Calculated properties

Ba<sub>3</sub>ZrTiRuO<sub>9</sub> [Amm2]; r²SCAN; cell volume V 404.1 Å³; number of formula units Z 2; volume per atom 13.47 Å³
Cs4TeSeS4 [Cm, #8]; optB88-vdW; cell volume V 721.6 Å³; number of formula units Z 2
AgAlSnS<sub>4</sub> [C2]; GGA-PBEsol; cell volume V (42 atoms) 968.7 Å³; volume per atom 23.07 Å³
KH<sub>3</sub>Se<sub>2</sub>O<sub>6</sub> [Pbcn]; PBE+D3; cell volume V 640.8 Å³; number of atoms in the cell 48; volume per atom 13.35 Å³
PbMg2PBr3 [P4/mmm, #123]; DFT-LDA; cell volume V (7 atoms) 177.1 Å³
CsCl-type IrAl; r²SCAN; cell volume V (Z = 1) 26.97 Å³
CdI2-type SiS2 [P-3m1]; r2SCAN+rVV10; cell volume V (3 atoms) 54.96 Å³; volume per atom 18.32 Å³
TlBiCl6 [R3]; optB86b-vdW; cell volume V (hexagonal axes, Z = 3) 706.1 Å³
Sr<sub>5</sub>CaZn<sub>4</sub> [P4/mmm]; GGA-PBEsol; cell volume V 313.2 Å³; number of formula units Z 1; volume per atom 31.32 Å³
β-TaNO [P2<sub>1</sub>/c]; SevenNet-0 (machine-learned potential); cell volume V 131.0 Å³; number of formula units Z 4; volume per atom 10.92 Å³
C11b FeAl<sub>2</sub>; PET-OMAD-S (machine-learned potential); cell volume V (6 atoms) 74.65 Å³
Y<sub>3</sub>O<sub>3</sub>BrCl<sub>2</sub> [Pmmn]; r²SCAN; cell volume V (Z = 2) 342.2 Å³
Al<sub>2</sub>InGa<sub>2</sub>P<sub>5</sub> [Imm2]; GFN1-xTB (tight binding); cell volume V 452.0 Å³; number of formula units Z 2
Ti3B5C [P-62m]; GGA-PBE; cell volume V 75.33 Å³; number of atoms in the cell 9
Li<sub>4</sub>CrVO<sub>6</sub> [C2]; r2SCAN+U; cell volume V 202.3 Å³; number of atoms in the cell 24
Mg3TiB8 [P6/mmm]; GGA-PBEsol; cell volume V (Z = 1) 109.4 Å³; volume per atom 9.120 Å³
PbCd<sub>5</sub>Te<sub>2</sub>S<sub>4</sub> [P1]; GGA-PBEsol; cell volume V 344.8 Å³; number of atoms in the cell 12
Y2VAsO8 [I-4m2]; GGA-PBEsol; cell volume V (24 atoms) 315.0 Å³
Zn<sub>2</sub>Ga<sub>2</sub>N<sub>2</sub>SO [Pm]; GGA-PBEsol; cell volume V 106.4 Å³; number of atoms in the cell 8; volume per atom 13.30 Å³
Pd<sub>2</sub>Fe<sub>3</sub> [R-3m]; EAM (force field); cell volume V (hexagonal axes) 195.8 Å³; number of atoms in the cell 15
TiNbN [P4/nmm]; HISS; cell volume V 75.11 Å³; number of atoms in the cell 6; volume per atom 12.52 Å³
NbIr<sub>2</sub>Sn<sub>2</sub>Sb [P3m1]; r²SCAN; cell volume V (Z = 3) 375.1 Å³; volume per atom 20.84 Å³
Ni<sub>2</sub>InAlO<sub>5</sub> [P2<sub>1</sub>]; r2SCAN+U; cell volume V 765.4 Å³; number of formula units Z 8
NbTiC2 [P4/mmm]; MACE-MPA-0 (machine-learned potential); cell volume V (4 atoms) 43.20 Å³
LiHgAs [F-43m]; GGA-PBEsol; cell volume V (12 atoms) 248.4 Å³
K<sub>2</sub>MgH<sub>4</sub> [I4/mmm]; BEEF-vdW; cell volume V (14 atoms) 227.7 Å³
NaCl-type MgTe; GGA-PBEsol; cell volume V 206.0 Å³; number of formula units Z 4
CaCuAgIn [F-43m]; GGA-PBEsol; cell volume V (16 atoms) 310.1 Å³; volume per atom 19.38 Å³
MgRu<sub>2</sub>CoC [P4/mmm]; DFT-LDA; cell volume V 59.39 Å³; number of atoms in the cell 5
MgGa<sub>2</sub>SnAs<sub>4</sub> [I-42m]; r2SCAN+D3(BJ); cell volume V 395.8 Å³; number of atoms in the cell 16; volume per atom 24.74 Å³
AgAuSe<sub>3</sub> [P2<sub>1</sub>/m]; r2SCAN+rVV10; cell volume V 246.4 Å³; number of formula units Z 2; volume per atom 24.64 Å³
Zn<sub>2</sub>SnSiAs<sub>4</sub> [I-4]; GGA-PBEsol; cell volume V 369.5 Å³; number of formula units Z 2